Calculated properties

PET-MAD-S 1.6 (machine-learned potential) predicts that CsNaPb2Br6 (space group P4/mmm) has a conventional cell volume of 412.1 Å³ and a number of atoms in the cell of 10.
GAM gives VMoN (space group Imma) a conventional cell volume (12 atoms) of 135.0 Å³.